Computed values

We ran AMSET without the carriers' screening of phonons (r²SCAN's bands fitted to HSE06's, with spin-orbit coupling) on hexagonal ScAlCO [P63mc] and found that its relative contribution of polar optical phonons to electron scattering in the pure crystal at 300 K is 85 %, its thermoelectric power factor (PF) anisotropy ratio, best/worst axis, with electron doping optimised for the best axis (AMSET, T = 300 K) is 4.4, its AMSET power factor at 300 K and optimal electron doping along the most favourable axis is 22.8 μW/(cm K²), its electrical conductivity at an electron concentration of 10¹⁹ cm⁻³ and 300 K (AMSET) is 123 S/cm and its electron mobility at n = 10¹⁹ cm⁻³ and 300 K (AMSET) is 76 cm² V⁻¹ s⁻¹.